Calculated properties

formula  symmetry  system  functional  remark  result  measured
Ba3MgW2O9  C2  -  r2SCAN+U  -  TCW 2.5 K  -
glassy Se0.72In0.14Te0.09As0.05  -  -  r2SCAN+rVV10  a learned potential made the glass; its conductivities tend to be high  amorphous limit of thermal conductivity (Cahill–Pohl) at 300 K 0.28 W m⁻¹ K⁻¹; Cahill-Pohl minimum thermal conductivity at high temperature 0.29 W m⁻¹ K⁻¹; speed of sound (longitudinal) 2.36 km s⁻¹; transverse sound velocity 1.28 km s⁻¹  -
CoFeLaC2  I-4m2  -  DFT (r2SCAN)  -  ħω_p (intraband, unscreened) 3.82 eV; minimum unscreened plasma energy over polarizations 3.70 eV; position of the lowest plasmon resonance 12.24 eV; opaque-surface solar absorptance α_sol 46 %; VLT (10 nm film) 24 %; spectral width of the hyperbolic regime 0.00 eV  -
BiOCl(001)/Bi2In4S9(100) stack  -  -  r2SCAN+rVV10  -  work of separation (WoS) 0.197 J m-2; shortest film–substrate distance 3.06 Å; dipole-induced potential shift at the interface -0.549 eV  -
Ti2Se3  R-3  -  DFT (r2SCAN)  -  MFA critical temperature Tc 109 K; TCW 79 K; magnon band width 228 meV  -
Mg3Sr2O5  Immm  uniaxial strain ∥ [001]: +1.6%  SevenNet-l3i5+D3(BJ) (machine-learned potential)  -  E(ε) − E(0) 1.813 meV per atom; uniaxial normal stress (compression negative) 2.755 GPa  -
wurtzite MgO  -  -  DFT (r2SCAN)  -  lowest q = 0 optical phonon frequency ν_opt (minus sign if imaginary) 197.3 1/cm; orientationally averaged electronic relative permittivity εr,∞ 2.820; direction-averaged n(0) 1.679; optical birefringence (extraordinary minus ordinary) 0.025  MgO (Fm-3m): electronic permittivity = 2.95 (table mostly at 300 K); MgO (periclase, Fm-3m): refractive index = 1.73 (single crystal, visible)
RhCo2Sb3  P6_3/mcm  -  r2SCAN+rVV10  -  calculated bandgap energy 0.00 eV  -
V2Mg2O7  P-1  -  a fit to the RPA's screening (on r2SCAN's bands)  -  screening parameter μ 1.35 Å⁻¹  -
Sc2Ba2Ge2O  I4/mmm  -  r2SCAN+rVV10  -  reflection dip wavelength λ_dip 600 nm; dip reflectivity R_dip 35 %  -
CaRuSb2Te6  Pm  -  DFT (r2SCAN)  -  V/N 31.5 Å³ per atom  -
double perovskite MoZnBa2O6  -  N_O, at the chemical potential limit most favorable to the defect  r2SCAN with HSE06 band edges  -  E_f(q = 0, EF = E_VBM) 2.67 eV; E_f(q = -1, EF = E_VBM) 4.12 eV  -